DFT results

We ran DFT (r2SCAN) on NiRh4Al3 in P4/mmm and found that its atomic volume is 13 Å³ per atom. We ran DFT (r2SCAN) on Al2Ga4InSb7 in R3m (biaxial ε∥ = -3%, (0001) plane) and found that its atomic volume is 29 Å³ per atom. When GeAs2STe3 in R3m is calculated with rVV10, the atomic volume is 28 Å³ per atom. We ran DFT (PBEsol) on Cd3Ti5 in Cmmm and found that its atomic volume is 18 Å³ per atom. We ran PET-MAD-S 1.6 (machine-learned potential) on GaCuTe2 in I4/mcm and found that its atomic volume is 24 Å³ per atom. When In2Ni4YLa in P-6m2 is calculated with GAM, the atomic volume is 19 Å³ per atom. We ran optPBE-vdW on ScBi2TiO6 in R3 and found that its atomic volume is 13 Å³ per atom. We ran r2SCAN+rVV10 on BeSe in P-3m1 and found that its atomic volume is 18 Å³ per atom. When GaCuLaSr in F-43m is calculated with hybrid DFT (HSE06), the atomic volume is 27 Å³ per atom. When Al3In2P2Sb3 in R3m is calculated with DFT (PBEsol), the atomic volume is 28 Å³ per atom. When YScO4 in Cm is calculated with DFT (r2SCAN), the atomic volume is 12 Å³ per atom. We ran MS-B86bl on CaPbCdO2ICl in Cm and found that its atomic volume is 25 Å³ per atom.